First-principles data

a dielectric-dependent hybrid with spin–orbit coupling predicts that the BaSnO3–Pb0.5Sr0.5HfO3 heterointerface, pseudomorphic on Pb0.5Sr0.5HfO3(001) has a valence band offset ΔEv (positive if lower in the second layer) of -1.280 eV, a calculated Eg(first layer) of 3.194 eV and a calculated Eg(second layer) of 4.271 eV. r2SCAN meta-GGA gives orthorhombic Zr3Ge4 (Cmcm, no. 63) an E_f of -0.69 eV atom⁻¹. r2SCAN meta-GGA gives orthorhombic SrGeOSe2 (P2_12_12_1, no. 19) (at T = 600 K) a cubic anharmonicity of the forces at classical thermal amplitudes as a percentage of the harmonic term of 25, a % of heat-carrying phonon scattering from 4ph processes of 15 and a coherence contribution to lattice thermal conductivity in percent of 32. r2SCAN meta-GGA predicts that MgBeAlNbN4 (Pc) has a calculated energy band gap of 3.45 eV.